{"compound": "PbHg2Zn3Se6", "space_group": "Pmm2", "system": "on the lattice of CdHg2Zn3Se6", "method": "Hartree-Fock", "absorption edge at α = 10 μm⁻¹ [eV]": 7.115, "R(589 nm) [%]": 12.52, "refractive index at 589 nm": 2.095, "absorption index k at 589 nm": 0.000, "refractive index at 193 nm": 2.557, "absorption index k at 193 nm": 0.000}
{"compound": "MgZnBiSbN₄", "space_group": "Pc", "system": "+1% (001) biaxial strain", "method": "DFT-HSE06", "absorption edge at α = 10 μm⁻¹ [eV]": 2.426, "R(589 nm) [%]": 27.82, "refractive index at 589 nm": 3.232, "absorption index k at 589 nm": 0.001, "refractive index at 193 nm": 2.169, "absorption index k at 193 nm": 1.536}